crystal & space group & system & theory & result \\
\hline
ZnWN$_{2}$ & P6$_{3}$mc, hexagonal & - & HSE06 with spin–orbit coupling & hole effective mass along the heaviest direction 0.51 m₀; m*$_{DOS}$,h 0.48 m₀; VB effective density of states at 300 K 8.5e+18 cm⁻³ \\
Mg35Mn4GeO40 & C2/m & - & r²SCAN+U & rigidity modulus 119 GPa; E 288 GPa \\
monolayer WS$_{2}$ supported on Cu (111) & - & - & r²SCAN+rVV10 & unrelaxed work of adhesion 0.857 J/m2; interlayer distance 2.39 Å; WF of the contact 4.93 eV; sheet-induced vacuum level shift -0.533 eV \\
Y$_{2}$Pd$_{3}$Al$_{9}$ & C2/c, monoclinic & - & DFT-r2SCAN & elastic stiffness C11 221 GPa; elastic stiffness C12 73.9 GPa; elastic stiffness C13 62.4 GPa; elastic stiffness C22 225 GPa; elastic stiffness C23 57.4 GPa; elastic stiffness C33 184 GPa \\
EuCrPoO$_{6}$ & P$\bar{3}$1c, trigonal & - & DFT-r2SCAN & V$_{zz}$(O) 10.1 ×10²¹ V/m²; EFG asymmetry parameter η at the O site 0.70; O NQCC (absolute value) 6.28 MHz; O NQR frequency ν$_{NQR}$ (highest line) 1.75 MHz \\
(01$\bar{1}$2)-oriented MoF$_{3}$ surface & R$\bar{3}$c, rhombohedral & top layer half a layer of F, then F and Mo, from the bulk band edges & DFT-HSE06 & surface ionisation energy 6.97 eV \\
InRuO$_{3}$ & P$\bar{1}$, triclinic & - & DFT-r2SCAN & V/N 11.8 Å³ per atom \\
Ag2AuGaF6 & C2/m & - & DFT-r2SCAN & highest polar LO phonon frequency 566 1/cm \\